Computed values

[LDA] Sr4ZrPb3O12 (space group P-1, No. 2), +1.6% biaxial strain in the (010) plane, other dimensions held: calculated bandgap = 1.1 eV
[HSE06] EuCuSeF (space group P4/nmm, No. 129): calculated bandgap = 2.0 eV
[r²SCAN] HfZrCu(110) (space group C2/m, No. 12): E_surf = 2.1 J/m^2
[HSE06] Li2SnI4 (space group P-1, No. 2), neutral native lithium interstitial (Li_i), 35-atom cell, from the pure elements (remark: doubtful: it includes the strain energy of another functional's geometry): E_f = -0.1 eV
[r2SCAN+rVV10] K4La3PuS8 (space group R-3m, No. 166): E_above_hull = 2 meV atom⁻¹, crystal binding energy relative to isolated atoms = 4.94 eV per atom, ρ_calc = 3.95 g/cm³, ΔHf (incl. SOC) = -2.140 eV per atom
[r²SCAN] Mg2Pd8In (space group C2/m, No. 12): Vzz at the Mg nucleus = -0.34 ×10²¹ V/m², ηQ(Mg) = 0.28, magnitude of e²qQ/h at the Mg site = 1.65 MHz, highest-frequency Mg NQR line = 0.487 MHz, Vzz at the In nucleus = -3.26 ×10²¹ V/m², ηQ(In) = 0.97
[r2SCAN+U] Mn2Si4O11 (space group P-1, No. 2): magnetic Curie temperature = 6.1 K, mean-field transition temperature TMF = 34 K, paramagnetic Curie–Weiss temperature = -26 K, spin-wave bandwidth = 4.6 meV
[r2SCAN+rVV10] Sn(100) bonded to GaN(11−20) (wurtzite structure) (remark: this method failed its lab check): reversible work per unit area to separate the interface into two free surfaces = 1.07 J/m^2, Wad (capped at 2γ_metal) = 1.07 J/m^2
[r²SCAN] Sr2Au6Al3 (space group R-3c): L* (CIELAB colour) = 82, CIE a* = -2, CIELAB b* = 7, colour coordinate C* (CIELAB) = 7
[r²SCAN] Hf4In3C2 (space group P63/mmc, No. 194): formation enthalpy = -0.7 eV per atom
[HSE06] Y4Cu4W7TeO32 (space group P1, No. 1): atomic volume = 12 Å3/atom
[r2SCAN+rVV10] C26H36N2O10Zn (space group C2, No. 5): mean N Bader volume = 12.0 Å3, mean H Bader volume = 5.7 Å3, mean Zn Bader volume = 11.5 Å3, mean C Bader volume = 9.1 Å3, mean O Bader volume = 17.2 Å3
[PBE0] Al2Ga2NAs3 (space group Cm): calculated lowest direct bandgap = 0.929 eV
[rVV10] Sn2PtS5Se (space group Cm, No. 8), two-dimensional crystal, 1 layer: energy of cleavage = 0.4 J/m^2
[r2SCAN+rVV10] C12H11Br2CuN3 (space group P21, No. 4): E_above_hull = 281 meV atom⁻¹, crystal binding energy relative to isolated atoms = 4.83 eV per atom, ρ_calc = 2.21 g/cm³
[an independent-particle absorption spectrum (r2SCAN, shifted to HSE06's gap)] Cd2TaNbO6 (space group P3, No. 143): calculated absorption onset relative to the band gap = 0.27 eV, optical birefringence at 589 nm = 0.158, n at 589 nm = 2.21
[HSEsol] WPd2 (space group Immm, No. 71), +3% biaxial strain in the (001) plane: calculated bandgap = 0.0 eV
[r²SCAN] Mn4RhS8 (space group C2/m, No. 12): density of states at the Fermi level = 0.10 per eV per atom
[PBEsol] AlGa2NAs2 (space group Imm2), +1.5% uniaxial strain along [100]: lowest zone-center optical phonon frequency (negative if imaginary) = 64.61 cm^-1
[r²SCAN] InAs(100) with a LaSn3 overlayer: interface energy per unit area = -0.07 J/m^2
[r²SCAN] Sr2Pd4In3Bi (space group P-4m2, No. 115): Pd 4d orbital occupancy per atom = 9.4, Pd 4d-band center vs. EF (occupied states) = -3.00 eV, In 5s orbital occupancy per atom = 1.4, In 5s-band center vs. EF (occupied states) = -5.62 eV, In 5p orbital occupancy per atom = 2.2, In 5p-band center vs. EF (occupied states) = -2.43 eV
[r2SCAN+rVV10] Mo2TeSe3 (space group P3m1, No. 156): bulk modulus K = 48 GPa
[r²SCAN] PtAgF6 (space group R-3, No. 148), +1% uniaxial strain along [1-100]: unit cell dimension c = 14.64 Å, ρ_calc = 6.352 g/cm³, ⟨dNN⟩ = 1.976 Å, minimum first-shell distance around F = 1.935 Å, maximum distance from F to its first-shell neighbors = 1.936 Å, average strain perpendicular to the loading direction = -0.380 %
[r²SCAN] MgPt2O6 (space group P-31m, No. 162): modulus of elasticity in shear = 67.1 GPa, E = 174 GPa, negative ratio of transverse to axial strain = 0.30, ρ_calc = 8.57 g/cm³, bulk modulus B = 131 GPa, elastic anisotropy index Aᵁ = 0.80
[r2SCAN+SOC] CoRh3 (space group Imm2, No. 44): spin-only saturation magnetization μ₀M_s = 0.82 T
[PBEsol] V3Al2C2N3 (space group R3m): DOS within ~0.2 eV of EF = 0.376 states/eV per atom
[HSE06+SOC] interface of Ge with Hg0.25Zn0.75S0.5Se0.5 on GaAs(110) (remark: this method failed a lab check: barrier for electrons): electron barrier from the first layer into the second layer = -0.274 eV
[r²SCAN] CrTa6C3S6 (space group C2/m, No. 12): density of states at the Fermi level = 0.25 per eV per atom
[r²SCAN] calcium nitride fluoride (Ca2NF) (space group Fd-3m, No. 227), (210) facet, outermost layer Ca, subsurface Ca2N2F2: occupied surface-state level above the bulk VBM = 0.20 eV, bulk CBM minus lowest unoccupied surface-state energy = 0.76 eV, isotropic part of the surface stress tensor (positive for tension) = -0.1 N/m
[r²SCAN] La2Mg4RuPt (space group Amm2, No. 38): average QTAIM charge of La = 1.13 e, average QTAIM charge of Mg = 1.05 e, average QTAIM charge of Ru = -3.28 e, average QTAIM charge of Pt = -3.17 e
[r²SCAN] trigonal lithium potassium sulphate: electron mass m* in the basal (ab) plane = 0.60 mₑ, electron effective mass along [001] = 0.65 mₑ
[r2SCAN+U] VSiF6 (space group R-3), (11-20) surface, ending in F over F and F, from the bulk band edges: surface EA = 2.1 eV